BaSrPbCl6 (P-31c) was studied in r2SCAN+rVV10, where its quadrupole coupling size (Cl) equals 8.50 MHz and its highest NQR line (Cl) equals 4.90 MHz.
Within BEEF-vdW, MgTi2Ta (Cmmm) (on the lattice of MgSc2Ta) is found to have a density of states within about 0.2 eV of the Fermi level of 0.892 states/eV per atom and a mean Fermi velocity of 2.268 10⁵ m/s.
Y6Mg23Cu (Fm-3m) was studied in r²SCAN, where its elastic constant (C11) equals 57.2 GPa, its elastic constant (C12) equals 36.5 GPa and its elastic constant (C44) equals 30.9 GPa.
CaSc7Ta2C6Cl6 (C2/m, #12) was studied in r²SCAN, where its mean surface energy of the equilibrium shape equals 0.83 J/m², its share of the equilibrium shape on its main form of face equals 42 %, its flatness of the equilibrium shape equals 1.58, its elongation of the equilibrium shape equals 1, its sphericity of the equilibrium shape equals 0.83 and its formation energy of a 5 nm particle equals -1.425 eV per atom.
Na2SmYTe4 (P2/m) was studied in r2SCAN+rVV10, where its electron mass (along b) equals 0.41 m_e, its electron mass (along a) equals 0.43 m_e and its electron mass (normal to the ab plane) equals 0.63 m_e.
Y3Zr2Zn3 (Immm, #71) was studied in r²SCAN, where its states at the Fermi level equals 0.71 per eV per atom.
Conduction-band electrons in PZT 50/50 (Cm, #8) was studied in r2SCAN+SOC, where its Seebeck coefficient at 900 K (doping 1e+18 per cm³) equals -738 μV/K, its Seebeck coefficient at 900 K (doping 1e+19 per cm³) equals -540 μV/K, its Seebeck coefficient at 900 K (doping 1e+20 per cm³) equals -346 μV/K and its Seebeck coefficient at 900 K (doping 1e+21 per cm³) equals -175 μV/K.
Within r2SCAN+rVV10, K2ZrTiO6 (Cm, #8) (-0.8% [100] uniaxial strain) is found to have an energy relative to the unstrained cell of 0.281 meV/atom and a uniaxial stress, positive in tension of -0.855 GPa.